First-principles data

Be3 Hg1 Te4 [P-43m, no. 215] was studied in DFT (PBEsol), where its volume of the conventional unit cell equals 199.8 Å³ and its number of formula units Z equals 1.